First-principles data

We ran r²SCAN+rVV10 on Cl6Hg2Tl2Zr in C2/m and found that its field gradient Vzz (Tl) is -4.02 ×10²¹ V/m², its field gradient Vzz (Zr) is -1.19 ×10²¹ V/m², its field gradient's asymmetry (Zr) is 0.86, its quadrupole coupling size (Zr) is 5.05 MHz and its highest NQR line (Zr) is 1.37 MHz.
We ran r2SCAN on AgCr4FeSe8 in F-43m and found that its field gradient Vzz (Ag) is 0.00 ×10²¹ V/m², its field gradient Vzz (Fe) is 0.00 ×10²¹ V/m², its field gradient Vzz (Cr) is -0.58 ×10²¹ V/m², its field gradient's asymmetry (Cr) is 0.00, its quadrupole coupling size (Cr) is 2.11 MHz and its highest NQR line (Cr) is 1.06 MHz.
We ran r²SCAN+rVV10 on Cs3Np3S8Zr in R-3m and found that its field gradient Vzz (Cs) is -15.5 ×10²¹ V/m², its field gradient's asymmetry (Cs) is 0.35, its quadrupole coupling size (Cs) is 1.28 MHz, its highest NQR line (Cs) is 0.271 MHz, its field gradient Vzz (Zr) is 1.04 ×10²¹ V/m² and its field gradient's asymmetry (Zr) is 0.00.
We ran r2SCAN on Nb2AuIn in I4/mmm and found that its field gradient Vzz (Nb) is 3.27 ×10²¹ V/m², its field gradient's asymmetry (Nb) is 0.00, its quadrupole coupling size (Nb) is 25.3 MHz, its highest NQR line (Nb) is 4.22 MHz, its field gradient Vzz (In) is -14.3 ×10²¹ V/m² and its field gradient's asymmetry (In) is 0.00.
When Ge3IrSr in I4mm is calculated with r2SCAN, the field gradient Vzz (Sr) is 1.28 ×10²¹ V/m², the field gradient's asymmetry (Sr) is 0.00, the quadrupole coupling size (Sr) is 9.47 MHz and the highest NQR line (Sr) is 1.58 MHz.
We ran r²SCAN+U on BaYbFe4O7 in P21 and found that its field gradient Vzz (Ba) is -8.21 ×10²¹ V/m², its field gradient's asymmetry (Ba) is 0.15, its quadrupole coupling size (Ba) is 46.9 MHz and its highest NQR line (Ba) is 23.5 MHz.
When LiMnF4·H2O in Pnma is calculated with r²SCAN+U, the field gradient Vzz (Li) is -0.087 ×10²¹ V/m², the field gradient's asymmetry (Li) is 0.12, the quadrupole coupling size (Li) is 0.084 MHz, the highest NQR line (Li) is 0.042 MHz, the field gradient Vzz (Mn) is -3.38 ×10²¹ V/m² and the field gradient's asymmetry (Mn) is 0.21.
When Sr3Zn2Ge3 in Cmcm is calculated with r2SCAN, the field gradient Vzz (Zn) is -1.95 ×10²¹ V/m², the field gradient's asymmetry (Zn) is 0.27, the quadrupole coupling size (Zn) is 5.75 MHz and the highest NQR line (Zn) is 1.70 MHz.
When H6PtSr2 in Cmce is calculated with r2SCAN, the field gradient Vzz (Sr) is 0.64 ×10²¹ V/m², the field gradient's asymmetry (Sr) is 0.15, the quadrupole coupling size (Sr) is 4.72 MHz and the highest NQR line (Sr) is 0.786 MHz.
When MgNi6Y12 in Im-3 is calculated with r2SCAN, the field gradient Vzz (Y) is -3.21 ×10²¹ V/m², the field gradient's asymmetry (Y) is 0.51, the field gradient Vzz (Mg) is 0.00 ×10²¹ V/m², the field gradient Vzz (Ni) is 5.54 ×10²¹ V/m², the field gradient's asymmetry (Ni) is 0.92 and the quadrupole coupling size (Ni) is 21.7 MHz.
We ran r2SCAN on LuPb3 in Pm-3m and found that its field gradient Vzz (Lu) is 0.00 ×10²¹ V/m², its field gradient Vzz (Pb) is 34.3 ×10²¹ V/m² and its field gradient's asymmetry (Pb) is 0.00.
When Rb2Te3Th in C2/m is calculated with r²SCAN+rVV10, the field gradient Vzz (Th) is -0.75 ×10²¹ V/m², the field gradient's asymmetry (Th) is 0.95, the quadrupole coupling size (Th) is 56.4 MHz and the highest NQR line (Th) is 15.0 MHz.